Calculated properties

We ran r2SCAN+rVV10 on VO2(IO3) [Cc] and found that its energy separation between the two highest valence bands is 0.15 eV.
We ran r2SCAN+U on LiMnScF6 [P-31c] and found that its volume is 11.8 Å³ per atom.
We ran r2SCAN+rVV10 with HSE06 band edges on P-4m2 AlGaAs2(100) [zincblende (110)] on I-42d CuGaSe2(110) and found that its valence band lineup (AlGaAs2 measured from CuGaSe2) is 0.212 eV and its conduction band lineup (AlGaAs2 measured from CuGaSe2) is 0.598 eV.
When ordered BaPt2Sn1.5Ge0.5 [P-4m2] is calculated with r²SCAN, the ε_2 at 0.5 eV excluding the intraband (Drude) term is 51, the ε_2 at 0.75 eV excluding the intraband (Drude) term is 53, the ε_2 at 1 eV excluding the intraband (Drude) term is 40, the ε_2 at 1.25 eV excluding the intraband (Drude) term is 24, the ε_2 at 1.5 eV excluding the intraband (Drude) term is 21 and the ε_2 at 2 eV excluding the intraband (Drude) term is 13.
When Li3BiTe [P4/nmm] (spin-orbit: if heavy) is calculated with the Boltzmann equation for a metal (r2SCAN, scaled by Ziman's formula, with PBEsol's spin-orbit correction), the ρ_ph(77 K) from Ziman's formula (r2SCAN, with any SOC correction) is 16.86 μΩ-cm.
In the lab, AlSmO3 (Pnma) shows a bulk modulus of 198 GPa (perovskite, isotropic aggregate). When orthorhombic AlSmO3 is calculated with r²SCAN, the B_0 is 200 GPa.
When Ca6N3Br2Cl [P-3m1] is calculated with r2SCAN shifted to the HSE06 gap, the ordinary-ray index of refraction at a wavelength of 589 nm is 2.15 and the n_c(589 nm) is 2.17.
We ran r²SCAN on Ca3RhSn [Fmmm] and found that its modulus of rigidity (G) is 20.2 GPa, its elastic modulus is 52.7 GPa, its Poisson's ratio σ is 0.30, its ρ_calc is 4.29 g/cm^3, its bulk modulus −V(∂P/∂V) is 44.0 GPa and its universal elastic anisotropy (A_U) is 1.2.
When gallium replacing aluminum (12-fold site) in Al4CuPdY2 [Amm2] (1 in every 16 substituted) is calculated with r2SCAN+SOC (remark: doubtful: it includes the strain energy of another functional's geometry), the ΔE_sub is -0.08 eV.
When Ti3B3N [Cmcm] is calculated with GGA-PBEsol, the Debye characteristic temperature from elastic data is 981.7 K.
When AgScSe2 [P-3m1] (biaxially strained by +0.75% in the (10-10) plane) is calculated with HSE12, the calculated direct band gap is 2.623 eV.
When ScNiCsS3 [P2_1/m] is calculated with r2SCAN+rVV10, the largest spin magnetic moment in an atom-centered sphere is 1.10 μ_B.
We ran LDA on AgPO3 [R-3] and found that its heat of formation is -1.75 eV per atom.
When Mg2ZrCo9 [R-3m] is calculated with r²SCAN, the magnetic polarization J is 1.03 T and the spin polarization of the density of states at the Fermi level is -56 %.
We ran HSE on Zr3CuN [Pmmm] and found that its lowest ω_opt(Γ) (< 0 if imaginary) is 74.59 cm⁻¹.
We ran r2SCAN+U+rVV10 on NiS2O6F2 [P-3] (300 K) and found that its median speed of the phonons responsible for heat conduction along the easiest heat-flow direction is 2.2 km s⁻¹ and its median relaxation time τ of the heat carriers in the direction of maximum thermal conductivity is 4.7 ps.
We ran r²SCAN on perovskite MnTbO3 (remark: 4f moments left out) and found that its largest local moment is 3.23 μ_B, its magnetic polarization J is 0.00 T and its energy of the lowest non-ferromagnetic order relative to the ferromagnetic state is -6 meV per magnetic atom.
When ScYO3 [P6_3cm] is calculated with r²SCAN, the Pugh ratio (K/G) is 2.12, the longitudinal sound velocity is 7.63 km s⁻¹, the transverse wave speed c_T is 4.10 km s⁻¹, the mean sound speed is 4.58 km s⁻¹, the Debye temp. is 575 K and the minimum lattice thermal conductivity is 1.6 W m⁻¹ K⁻¹.
When SrCaS6 [P-4] is calculated with GGA-PBEsol, the relative permittivity ε_r (electronic contribution, averaged over directions) is 7.676 and the static refractive index n(0) averaged over directions is 2.771.
We ran r2SCAN and r2SCAN+rVV10 on Sr2BaS3 [P-3m1] and found that its highest infrared-active longitudinal optical mode frequency is 281 cm⁻¹.
When C7H13N3O3 [P-1] is calculated with HSE, the calculated minimum direct energy gap is 6.32 eV and the calculated band gap including spin-orbit coupling is 6.29 eV.
We ran r²SCAN on Bi2CaLi4 [R-3m] and found that its volume is 23.2 Å³ per atom.
We ran r²SCAN on the (01-12) surface plane of VNaSe2 [R-3m] (top layer Se, then NaV) and found that its surface formation energy is 0.59 J/m2.
We ran r2SCAN with HSE06 band edges on oxygen replacing fluorine in ZnSrPF [P4/nmm] and found that its (0/1-) CTL above the VBM is 0.05 eV and its (0/1-) CTL below the CBM is 1.66 eV.
We ran r²SCAN on CaGeO3 perovskite [Pnma] and found that its electron effective mass m* is 0.51 mₑ.
We ran r²SCAN on Ca5P3O12 [P6_3/m] and found that its T_lum (film thickness 10 nm) is 97 %, its width of the hyperbolic region is 0.79 eV and its average interband ε₂ between 800 and 2500 nm is 0.00.
When Ca5Ge3 [I4/mcm] is calculated with r²SCAN, the R(450 nm) is 52 %, the R(550 nm) is 51 %, the R(633 nm) is 40 % and the R(650 nm) is 39 %.
We ran r²SCAN on InTaCo2 [Fm-3m] and found that its magnetic polarization J is 0.41 T and its spin polarization of the density of states at the Fermi level is 99 %.
When the (11-20) surface plane of Ag3Br4 [R-3m] is calculated with r2SCAN+rVV10, the surface formation energy is 0.31 J/m2.
We ran TASK on ordered Cs0.5Na2.5Bi [P3m1] and found that its calculated band gap E_g is 1.13 eV.
When CuLa2TlS4 [Cmcm] is calculated with r2SCAN+rVV10, the nearest-neighbour bond length d(Cu–S) is 2.32 angstrom, the nearest-neighbour bond length d(La–S) is 2.79 angstrom and the nearest-neighbour bond length d(Tl–S) is 3.25 angstrom.
We ran r²SCAN on Ca2BaF6 [C2/m] and found that its vib. free energy (50 K) is 41 meV atom⁻¹, its vib. free energy (100 K) is 37 meV atom⁻¹, its vib. free energy (200 K) is 21 meV atom⁻¹, its vib. free energy (298 K) is -4 meV atom⁻¹, its vib. free energy (600 K) is -124 meV atom⁻¹ and its vib. free energy (1000 K) is -341 meV atom⁻¹.